With harmonic phonons (r2SCAN+U, with PBEsol+U's Born charges), we obtain for Ag2Zn2Fe(PO4)3 in Cc, No. 9 (element: Ag) a root-mean-square displacement of Ag along one axis at 0 K by r2SCAN+U of 0.0499 Å and a root-mean-square displacement of Ag along one axis at 298 K by r2SCAN+U of 0.140 Å.